* ordered K0.5Na0.5SrCl3 [R3, rhombohedral]: hybrid DFT (HSE06) (remark: doubtful) hole effective mass (harmonic mean over directions) 2.263 m0
* Cs2SrThSe4 [P2/m, monoclinic]: hybrid DFT (HSE06) calculated band gap Eg 2.64 eV
* Ac3MgIr [Imm2, orthorhombic]: r2SCAN+rVV10 modulus of rigidity 18 GPa, Young modulus 47 GPa
* C12H16F6N2O4V2 [P-1]: r2SCAN+rVV10 shifted to the HSE06 gap E_onset (direct absorption, α = 1/μm) 2.99 eV, calculated absorption threshold measured from the band-gap energy 0.04 eV, E_onset (direct absorption, α = 10/μm) 4.80 eV, coefficient of direct absorption for 589 nm light 0.00 per μm, ideal solar conversion efficiency of a 0.5 micron thick PV cell without phonon-assisted absorption 0.8 %